Computed values

SrS2O6 (R3) / r2SCAN and r2SCAN+rVV10 (remark: signs depend on the cell's orientation) / ionic Pockels tensor component r22^ion: -1.74 pm/V / ionic Pockels tensor component r33^ion: -0.14 pm/V / ionic Pockels tensor component r13^ion: 0.20 pm/V / ionic Pockels tensor component r51^ion: 0.09 pm/V / ionic Pockels tensor component r41^ion: 0.09 pm/V / ionic Pockels tensor component r11^ion: -0.01 pm/V
ZrTi2O6 (P1) / HSE / electronic contribution to the dielectric constant: 5.33 / optical refractive index: 2.31 / n_max − n_min: 0.164 / reflectance R (hν < E_g): 0.156 / electronic polarizability α_e: 13.8 Å³ per formula unit